Calculated properties

With DFT (r2SCAN), we obtain for the (110) surface of SmOs4B4 [P42/n] (ending in half a plane of Sm over B) a Sm surface-atom displacement along the outward normal, referenced to the slab center of -0.29 Å.